According to r²SCAN, Li<sub>2</sub>PbTiO<sub>4</sub> (Pmn2<sub>1</sub>) has a r2SCAN-calculated gap in the absence of spin-orbit effects of 3.80 eV.

At the r²SCAN level, Li<sub>3</sub>LaSb<sub>2</sub> (P-3m1) shows a r2SCAN-calculated gap in the absence of spin-orbit effects of 0.46 eV.

At the r²SCAN level, Rb<sub>2</sub>TcH<sub>9</sub> (P-62m) shows a r2SCAN-calculated gap in the absence of spin-orbit effects of 5.31 eV.

At the r²SCAN level, Cs<sub>2</sub>CdThO<sub>4</sub> (P2/m) shows a r2SCAN-calculated gap in the absence of spin-orbit effects of 2.81 eV.

At the r²SCAN level, SrLaScO<sub>4</sub> (Cmc2<sub>1</sub>) shows a r2SCAN-calculated gap in the absence of spin-orbit effects of 4.23 eV.

According to r²SCAN, Na<sub>2</sub>ZrI<sub>6</sub> (R-3) has a r2SCAN-calculated gap in the absence of spin-orbit effects of 2.07 eV.

At the r²SCAN level, RbCoCr2O8 (P-1) shows a r2SCAN-calculated gap in the absence of spin-orbit effects of 1.26 eV.

At the r²SCAN level, C<sub>19</sub>H<sub>10</sub>ClNO<sub>4</sub> (Cc) shows a r2SCAN-calculated gap in the absence of spin-orbit effects of 1.34 eV.

At the r²SCAN level, Fr<sub>3</sub>RbTe<sub>2</sub> (P-4m2) shows a r2SCAN-calculated gap in the absence of spin-orbit effects of 1.76 eV.

According to r²SCAN, Cs<sub>3</sub>RbV<sub>2</sub>O<sub>7</sub> (C2/m) has a r2SCAN-calculated gap in the absence of spin-orbit effects of 3.91 eV.

According to r²SCAN, Na2Sc(CO3)(PO4) (P21/m) has a r2SCAN-calculated gap in the absence of spin-orbit effects of 5.03 eV.

According to r²SCAN, C<sub>13</sub>H<sub>11</sub>NO<sub>3</sub>S (P-1) has a r2SCAN-calculated gap in the absence of spin-orbit effects of 3.78 eV.